Calculated properties

Crystal  Symmetry  Method  Result
B19 WIr  Pmma  LAK  unit-cell volume (Z = 2) 60.42 Å³
tetragonal barium technetium arsenide (BaTc2As2)  I4/mmm  DFT (r2SCAN)  conventional cell volume (Z = 2) 219.6 Å³
cubic intermetallic LiMn3Pt4Sn4  P-43m  DFT (r2SCAN)  unit cell volume 238.8 Å³; number of formula units Z 1
3C-metallic silver  -  DFT (r2SCAN)  unit cell volume 69.15 Å³; number of atoms in the cell 4
FeO  C2/c  r2SCANh  cell volume V (Z = 4) 80.24 Å³
cubic intermetallic AuAg3In8  Pm-3m  DFT (r2SCAN)  cell volume 287.3 Å³; number of formula units Z 1
Ba2La2Cu4O9  P4mm  DFT (r2SCAN)  volume of the conventional unit cell 239.7 Å³; number of atoms in the cell 17; volume per atom 14.10 Å³
cubic intermetallic Au2Al3Zn  Pn-3m  optPBE-vdW  volume of the conventional unit cell 226.3 Å³; number of formula units Z 2